DFT results

compound	space group	theory	result
monoclinic Ca2Ag3RuO6	C2/m	DFT-r2SCAN	single-axis rms displacement u_rms (Ag, 0 K) 0.047 Å; single-axis rms displacement u_rms (Ca, 0 K) 0.049 Å; single-axis rms displacement u_rms (Ru, 0 K) 0.031 Å; single-axis rms displacement u_rms (O, 0 K) 0.056 Å
tetragonal Cu2O	I41/amd	DFT-r2SCAN	single-axis rms displacement u_rms (Cu, 0 K) 0.053 Å; single-axis rms displacement u_rms (O, 0 K) 0.063 Å